Computed values

PBEsol predicts that NbWPt6 (space group P4/mmm) has a density of states within about 0.2 eV of the Fermi level of 1.508 states/eV per atom.
LDA gives CaZr2Ir2 (space group I4/mmm) a density of states within about 0.2 eV of the Fermi level of 0.695 states/eV per atom.
optB88-vdW gives W3Si4 (space group I4/mmm) (shear strain of +1.12% between the [110] and [001] directions) a density of states within about 0.2 eV of the Fermi level of 0.180 states/eV per atom.
HISS gives Ti2Se3 (space group R-3m) a density of states within about 0.2 eV of the Fermi level of 0.423 states/eV per atom.